NbIr3 (Pm-3m) | PET-OMAD-S (machine-learned potential) | frequency of the lowest Γ-point optical mode (negative values denote imaginary frequencies): 136.5 cm-1
monoclinic Ge5SSeTe3 (Cm), (001)-plane biaxial strain: -1% | PET-OMAD-S (machine-learned potential) | frequency of the lowest Γ-point optical mode (negative values denote imaginary frequencies): 44.32 cm-1
tetragonal AuBa2CuO4 (P4/mmm), (100)-plane biaxial strain: -2% | HSE06 hybrid DFT (remark: doubtful: the cells may be in different spin or electronic states, so their differences needn't come from the stated change) | frequency of the lowest Γ-point optical mode (negative values denote imaginary frequencies): 75.52 cm-1
cubic MnPtTiTl (F-43m) | PET-OMat-S (machine-learned potential) | frequency of the lowest Γ-point optical mode (negative values denote imaginary frequencies): 99.03 cm-1
cubic NbTi (Fd-3m) | r2SCAN meta-GGA | frequency of the lowest Γ-point optical mode (negative values denote imaginary frequencies): 73.74 cm-1
hexagonal NiSr (P63/mmc), using the BaNi cell parameters | r2SCAN meta-GGA | frequency of the lowest Γ-point optical mode (negative values denote imaginary frequencies): 54.15 cm-1
trigonal CF2Y2 (P-3m1) | r2SCAN meta-GGA | frequency of the lowest Γ-point optical mode (negative values denote imaginary frequencies): 139.0 cm-1 | isotropic average of the lattice thermal conductivity tensor at 300 K: 7.824 W m⁻¹ K⁻¹ | phonon thermal conductivity κph in the plane normal to c at 300 K: 8.976 W m⁻¹ K⁻¹ | c-axis lattice thermal conductivity at 300 K: 5.522 W m⁻¹ K⁻¹ | isotropic average of the lattice thermal conductivity tensor at 300 K in the absence of isotopic disorder: 7.827 W m⁻¹ K⁻¹
high-temperature hexagonal barium aluminate, uniaxial [1-100] strain of -1.5% | PET-MAD-S 1.6+D3(BJ) (machine-learned potential) | frequency of the lowest Γ-point optical mode (negative values denote imaginary frequencies): 75.45 cm-1